DFT results

| Formula | Space group | Case | experimental value | Functional | Remark | Result |
|---|---|---|---|---|---|---|
| cubic sodium palladium fluoride Na₆PdF₈ | Fm3̄m | - | - | DFT-r2SCAN | - | energy above hull 19 meV/atom; cohesive energy 3.82 eV/atom; density 3.33 g/cm³ |
| orthorhombic NbVFe intermetallic | Amm2 | - | - | DFT-r2SCAN | - | shear modulus 80.8 GPa; Young's modulus 211 GPa; Poisson ratio 0.30; density 7.70 g/cm³; hydrostatic bulk modulus 178 GPa; universal anisotropy index 0.05 |
| orthorhombic IrCoRhAl₄ intermetallic | Amm2 | -1% (001) biaxial strain | - | r2SCAN+rVV10 | - | density of states within about 0.2 eV of the Fermi level 0.367 states/eV per atom; energy relative to the unstrained cell 3.421 meV/atom; mean in-plane stress, positive in tension -3.969 GPa |
| Ca4BiSbO | I4mm | - | - | r2SCAN+SOC | - | valence spin splitting 0.00 meV; conduction spin splitting 0.00 meV |
| monoclinic sodium copper sulfide Na₂Cu₄S₃ | C2/m | - | - | r2SCAN+SOC | The undoped crystal's own electrons and holes change the coefficient by 10 μV/K or more up to 10¹⁹ per cm³ at 300 K, up to 10²⁰ at 600 K and up to 10²⁰ at 900 K, and the second set's often at heavier doping and lower temperature too. Those values hang on the gap, and on giving electrons and holes the same relaxation time. r2SCAN usually makes a gap too narrow. HSE06 gives these bands a gap of 0.78 eV | undoped conductivity over relaxation time (300 K) 0.14 ×10¹⁸ per Ω m s; undoped conductivity over relaxation time (600 K) 1.2 ×10¹⁸ per Ω m s; undoped conductivity over relaxation time (900 K) 3.2 ×10¹⁸ per Ω m s |
| alpha-AlLiO₆Si₂ | - | Al_{Si} center | - | DFT-HSE06 | further charges may be stable | transition level above valence band (0/-1) 1.35 eV; transition level below conduction band (0/-1) 6.19 eV |
| Ca2CuNSe | P4/mmm | - | - | DFT-r2SCAN | - | electrons per atom (filled shells, Cu 3d) 9.6; band centre from the valence band top (filled shells, Cu 3d) -2.86 eV; electrons per atom (filled shells, N 2p) 4.8; band centre from the valence band top (filled shells, N 2p) -3.06 eV; electrons per atom (filled shells, Se 4p) 5.3; band centre from the valence band top (filled shells, Se 4p) -3.49 eV |
| trigonal MgYAu₂Cd₂ intermetallic | P3̄m1 | - | - | PET-OMAD-S (machine-learned potential) | - | volume 21 Å³ per atom |
| orthorhombic Sr₂MgBi₂ intermetallic | Cmc2₁ | T = 300 K | - | r2SCAN+rVV10 | - | cubic forces at classical thermal displacements percent of harmonic 19; four phonon percent of heat carrying phonons scattering 9; tunnelling percent of conductivity 5 |
| trigonal lithium cerium phosphide Li₂CeP₂ | P3̄m1 | - | - | DFT-r2SCAN | - | bulk over shear modulus 1.54; longitudinal sound speed 5.46 km/s; transverse sound speed 3.22 km/s; mean sound speed 3.57 km/s; Debye temperature 392 K; minimum lattice thermal conductivity 0.90 W/(m K) |
| orthorhombic MnFe₅ intermetallic | Cmmm | - | - | DFT-r2SCAN | - | volume 12 Å³ per atom |
| cubic ceria | - | - | bulk modulus 220 GPa (fluorite) | rev-vdW-DF2 | - | bulk modulus 181 GPa |
| monoclinic TiCu₈Zn₂ intermetallic | C2/m | - | - | DFT-r2SCAN | - | plasma frequency 3.95 eV; rms Fermi velocity 4.28 ×10⁵ m/s; resistivity times mean free path 14.9 ×10⁻¹⁶ Ω m²; lowest plasma frequency 3.40 eV; highest plasma frequency 4.29 eV; resistivity times mean free path along best axis 13.1 ×10⁻¹⁶ Ω m² |
| hexagonal thulium platinum phosphide TmPtP | P6̄m2 | - | - | DFT-r2SCAN | - | mean Bader charge (Tm) 1.82 e; mean Bader charge (Pt) -1.15 e; mean Bader charge (P) -0.67 e |
| HfTe4 | P4/mcc | (110) surface | - | r2SCAN+rVV10 | - | work function 4.5 eV |
| Ca3AlP3 | Pnma | Li on Ca's site, site 4c at 0.27 0.25 0.29, in the growth that favours it most | - | r2SCAN with HSE06 band edges | - | formation energy with Fermi level in mid gap 0.62 eV |
| Pt9Zn2Sb | P4/mmm | - | - | DFT-r2SCAN | - | plasma frequency 3.69 eV; rms Fermi velocity 3.72 ×10⁵ m/s; resistivity times mean free path 14.4 ×10⁻¹⁶ Ω m²; lowest plasma frequency 2.70 eV; highest plasma frequency 4.10 eV; resistivity times mean free path along best axis 11.7 ×10⁻¹⁶ Ω m² |
| cubic Mo₃Mn intermetallic | Pm3̄n | double counting: fixed, bands: r2scan, kelvin: 600 | - | r2SCAN+DMFT at 600 K with a fixed double counting, paramagnetic | - | paramagnet's gap by DMFT 0.0 eV; paramagnet's largest lasting local moment along one axis by DMFT 1.03 μB; largest instantaneous local moment along one axis by DMFT 2.32 μB |
| monoclinic Sr₅Ag₂Bi₅ intermetallic | C2/m | - | - | r2SCAN+rVV10 | - | elastic constant (C11) 82.7 GPa; elastic constant (C12) 24.0 GPa; elastic constant (C13) 25.2 GPa; elastic constant (C22) 73.9 GPa; elastic constant (C23) 26.5 GPa; elastic constant (C33) 49.3 GPa |
| monoclinic thallium ruthenium chloride TlRuCl₆ | C2/c | - | - | r2SCAN+rVV10 | - | energy above hull 22 meV/atom; cohesive energy 3.00 eV/atom; density 4.18 g/cm³; formation energy with spin-orbit coupling -0.863 eV/atom |
| monoclinic calcium silver aluminum fluoride CaAg₂AlF₈ | P2/m | - | - | r2SCAN+SOC | - | orbital moments (spins along b, Ag) 0.040 μB; orbital moments (spins along [0.60 0 1], Ag) 0.047 μB |
| L12-ordered CuAu₃(110) on top of rhombohedral AlF₃(101̄4) | - | - | - | r2SCAN+rVV10 | this method failed a lab check: work of separation | work of separation 0.46 J/m² |
| KGaGeSe2S2 | C2 | - | - | r2SCAN+D3(BJ) | - | energy of formation -0.8 eV per atom |
| trigonal beryllium sulfide (BeS) | P3̄m1 | (0001) plane strained biaxially by -3%, remaining dimensions unchanged | - | r2SCAN+D3(BJ) | - | lowest optical phonon at the zone centre (negative if imaginary) 176.4 cm⁻¹ |
| hexagonal Al₃Hf₃NiPdRh | P6̄ | - | - | DFT-r2SCAN | - | bulk modulus 160 GPa |
| MgZnSe2 | Pna21 | - | - | DFT-r2SCAN | - | r2SCAN gap without the coupling 2.71 eV |
| trigonal BrCeHI | P3̄m1 | - | - | r2SCAN+rVV10 | - | electron mass within layers 38 m_e; electron density of states mass 21 m_e; effective density of conduction states at 300 K 2.4e+21 per cm³; distance to the next conduction band of its spin 0.00 eV; distance to the conduction bottom of the other spin 0.78 eV; hole density of states mass 22 m_e |
| rutile tin dioxide | - | F_{O}-N_{O} complex | - | DFT-HSE06 | F_O–N_O(+5) may not be converged; the host may rearrange around F_O–N_O(+5) | net spin moment (charge +5) 1 μB |
| monoclinic AgNb₂S₄Se₂ | C2/m | - | - | r2SCAN+rVV10 | - | nearest neighbours (Ag–S) 2.47 Å; nearest neighbours (Nb–S) 2.47 Å; nearest neighbours (Ag–Se) 2.59 Å |
| La2Mo3O12 | P-421m | - | - | DFT-r2SCAN | - | static permittivity 9 |
| tetragonal barium copper arsenide BaCu₂As₂ | P4/nmm | - | - | DFT-r2SCAN | - | absorption of a small sphere in water (400 to 700 nm) 14 μm²/μm³; absorption of a small sphere in water (700 to 1350 nm) 12 μm²/μm³ |
| Ba2HF3 | Pn-3m | - | - | DFT-r2SCAN | - | density 4.61 g/cm³; energy above competing phases 10 meV/atom; cohesive energy 4.80 eV/atom |